Simulation summary

## Si3GeS6Se2 (space group P1)
r2SCAN+D3(BJ) results
average electron effective mass: 0.97 m0

## Ti2 Zr1 (space group Cmcm)
r2SCAN meta-GGA results
width of the photon-energy range with hyperbolic dispersion: 0.00 eV
⟨ε2^inter⟩ (800–2500 nm): 48

## Ga1 La1 Te2 (space group P2_1/m)
r2SCAN meta-GGA results
shear elastic modulus: 31 GPa
tensile modulus: 76 GPa

## Au8 Ga2 Si1 (space group C2/m)
r2SCAN meta-GGA results
Au 5d PDOS at EF (states/eV/Au atom): 0.082
Ga 4s PDOS at EF (states/eV/Ga atom): 0.15
Ga 4p PDOS at EF (states/eV/Ga atom): 0.25
Si 3p PDOS at EF (states/eV/Si atom): 0.37

## wurtzite gallium nitride, Zr on the Ga site (ZrGa), under the most favorable growth conditions for the defect
r2SCAN with HSE06 band edges results
remark: further charges may be stable
formation energy with the Fermi level at midgap: 0.73 eV

## CsMnICl2 (space group R-3m)
r2SCAN+U+rVV10 results
energy offset ΔE to the next same-spin valence band: 0.00 eV

## Ca2Cu5Au12 (space group R-3m)
r2SCAN meta-GGA results
E_f: -0.3 eV per atom

## In1 Na2 S3 Sc1 Se1 (space group Pm)
MACE-MPA-0 (machine-learned potential) results
softest optical mode frequency at q = 0 (negative if unstable): 69.49 cm-1

## P-4m2 Ga2AsP(112) [zincblende (110)] on I-42d ZnSnP2(110), fit 3
HSE06 hybrid DFT results
remark: not checked against measurements
valence band offset Ev(Ga2AsP) − Ev(ZnSnP2): 0.12 eV
conduction band offset Ec(Ga2AsP) − Ec(ZnSnP2): 0.16 eV

## I4/mmm Ba2HfS4(001) on Fm-3m MgSe(100)
r2SCAN+rVV10 with HSE06 band edges results
valence band offset Ev(Ba2HfS4) − Ev(MgSe): -0.323 eV
conduction band offset Ec(Ba2HfS4) − Ec(MgSe): -1.24 eV

## F8 Lu2 Ra1 (space group C2/m)
r2SCAN meta-GGA results
computed energy band gap: 7.4 eV

## Pt2 Sn3 (space group P6_3/mmc), neutral Sn-site vacancy (VSn), under Sn-rich growth conditions, lattice site 4f (1/3, 2/3, 0.57)
r2SCAN meta-GGA results
formation energy without structural relaxation: 1.88 eV
ΔM_net: 0.0 μB

## Ag1 Al2 Co1 Ir2 Ti2 (space group P-4m2)
r2SCAN meta-GGA results
d(log moment)/d(log volume): 0.81
bulk modulus (K): 195 GPa

## Ca5 N2 Sn3 Sr2 (space group Cmmm)
r2SCAN meta-GGA results
small-sphere absorption in water over the 400–700 nm range: 13 μm²/μm³
small-sphere absorption in water over the 700–1350 nm range: 3.3 μm²/μm³

## Sc2NiZn3 (space group R-3m)
r2SCAN meta-GGA results
bulk modulus B0: 106 GPa

## SrCa3Te4 (space group Cmmm), Ca on Sr's site, in the growth that favours it most
r2SCAN+rVV10 with HSE06 band edges results
formation energy with the Fermi level at midgap: -0.06 eV

## rhombohedral Ba3Nb2O8(0001)/hexagonal MoTe2(0001) interface
r2SCAN+rVV10 results
W_sep: 0.302 J m⁻²
shortest nearest-neighbor distance across the interface: 3.74 angstrom
interfacial dipole energy: -0.626 eV

## molybdenum trioxide (space group P4mm), gap: G0W0
derived from HSE06, and from the Bethe-Salpeter equation (on r2SCAN's bands, from G0W0's gap), with any spin-orbit correction results
E_opt (lowest bright exciton, with any SOC correction): 1.66 eV

## Li4 O6 Re1 Zn1 (space group C2)
r2SCAN meta-GGA results
hole effective mass along b: 3.1 m0
valence-band hole effective mass at an angle of 7° to a: 8.4 m0

## K2 Ni3 S4 (space group Fddd), 300 K
r2SCAN meta-GGA results
50% thermal conductivity accumulation frequency at 100 nm grain size: 71 cm-1
90% thermal conductivity accumulation frequency at 100 nm grain size: 186 cm-1

## Mg2TiO3 (space group Immm), u: 6.5, double counting: following, bands: pbesol, kelvin: 600
PBEsol+DMFT at 600 K with U = 6.5 eV results
minimum of the magnetic-ion character at the VBM and at the CBM (DMFT, 0 if gapless or if the gap is set by a wide band): 91 %

## Ir4 N3 P5 (space group P1)
CAM-B3LYP results
computed energy band gap: 3.6 eV

## As2 Nb3 P2 Ta1 (space group Cm), (001) plane strained biaxially by -3.6%
r2SCAN meta-GGA results
softest optical mode frequency at q = 0 (negative if unstable): 142.9 cm-1

## Cu1 Hf1 Y1 (space group I4/mmm)
r2SCAN meta-GGA results
n(Y 4d) per atom summed over filled states: 2.1
Y 4d-band center vs. EF (occupied states): -1.46 eV
n(Hf 5d) per atom summed over filled states: 3.2
Hf 5d-band center vs. EF (occupied states): -1.70 eV
n(Cu 3d) per atom summed over filled states: 9.6
Cu 3d-band center vs. EF (occupied states): -3.53 eV

## hexagonal Ti(0001)/scheelite-type HfGeO4(001) interface
r2SCAN+rVV10 results
remark: this method failed a lab check: work of separation
W_sep: 4.19 J m⁻²

## Al3 Hf2 Ir1 (space group P6_3/mmc)
r2SCAN meta-GGA results
unscreened intraband plasma energy: 3.44 eV
minimum unscreened ħω_p over polarizations: 2.34 eV
first (lowest) plasmon energy: 18.61 eV
solar absorptivity of the opaque material: 47 %
visible transmittance T_vis at a film thickness of 10 nm: 24 %
width of the photon-energy range with hyperbolic dispersion: 0.00 eV

## CdMgTe (31.25% Cd)–Cd0.3125Mg0.6875S0.1875Te0.8125 heterointerface, strained to Cd0.3125Mg0.6875S0.1875Te0.8125 (001)
HSE06 + spin-orbit coupling results
conduction band offset Ec(Cd0.3125Mg0.6875S0.1875Te0.8125) − Ec(Cd0.3125Mg0.6875Te): -0.246 eV
valence band offset Ev(Cd0.3125Mg0.6875Te) − Ev(Cd0.3125Mg0.6875S0.1875Te0.8125): 0.114 eV
computed band gap Eg of Cd0.3125Mg0.6875Te: 2.36 eV
computed band gap Eg of Cd0.3125Mg0.6875S0.1875Te0.8125: 2.22 eV

## KTlSe2 (space group I4/mcm)
optB88-vdW results
mean atomic volume: 29 Å³ per atom

## Au1 Cu15 Rh4 (space group P4/mmm)
r2SCAN meta-GGA results
small-sphere absorption in water over the 400–700 nm range: 17 μm²/μm³
small-sphere absorption in water over the 700–1350 nm range: 4.4 μm²/μm³

## C1 O3 Ti3 (space group P2_1/m)
r2SCAN meta-GGA results
real part ε1 of the complex permittivity for 633 nm light: -1.2
ε″(633 nm): 5.7

## B4 O7 Yb1 (space group Pmn2_1)
r2SCAN meta-GGA results
n(O 2p) per atom summed over filled states: 3.9
oxygen 2p band centre (filled states only, valence band top at zero): -7.93 eV

## Cu1 La1 Se2 (space group P2_1/c)
r2SCAN meta-GGA results
static dielectric constant ε0: 19